First-principles data

- monoclinic Ga$_{3}$InNAs$_{3}$ [Pm, no. 6]: SevenNet-0 (machine-learned potential) (remark: without LO-TO splitting) highest phonon wavenumber at q = 0 (without LO–TO splitting) 420 cm^-1
- Ti6InSn [Pm-3]: N12 (remark: without LO-TO splitting) highest phonon wavenumber at q = 0 (without LO–TO splitting) 285 cm^-1
- Ni2B [I4/mcm], -2% biaxial strain in the (001) plane: DFT (PBEsol) (remark: without LO-TO splitting) highest phonon wavenumber at q = 0 (without LO–TO splitting) 533 cm^-1
- Ag2Cr2GeS6 [C2/m]: DFT (r2SCAN) (remark: without LO-TO splitting) highest phonon wavenumber at q = 0 (without LO–TO splitting) 405 cm^-1